DFT-PBEsol run on TiVO3 [P1], Hf substituting for Ti (site 3 of 4), 1 in 8 (remark: not the ground state; doubtful: the cell isn't fully relaxed) finished: DOS within ~0.4 eV of EF = 0.495 states/eV per atom, spin polarization around the Fermi energy = 14.97 %, total spin moment ms of the cell = 8.64 μB, max. atomic spin moment ms = 1.343 μB